DFT results

* La5Ag4Cu (P4/mmm): r²SCAN unit cell volume (10 atoms) 270.1 Å³
* Ni (Im-3m): AM05 unit cell volume 20.78 Å³, number of atoms in the cell 2, volume per atom 10.39 Å³
* trigonal Ge7Sn (P3m1, no. 156): GGA-PBE cell volume V 203.2 Å³, number of formula units Z 1, volume per atom 25.40 Å³
* tetragonal Li2SrGeS4 (I-42m, no. 121): GGA-PBEsol conventional cell volume 326.0 Å³, number of atoms in the cell 16, volume per atom 20.38 Å³
* Cu (Fm-3m): revPBE conventional cell volume (4 atoms) 49.27 Å³
* tetragonal TaNbC2 (P4/mmm, no. 123): GGA-PBEsol unit cell volume 43.92 Å³, number of formula units Z 1, volume per atom 10.98 Å³
* Ca2RhSi (Amm2): r²SCAN unit cell volume (Z = 2) 193.0 Å³
* monoclinic AgCdO2 (C2/m, no. 12): r²SCAN unit-cell volume 208.2 Å³, number of atoms in the cell 16, volume per atom 13.01 Å³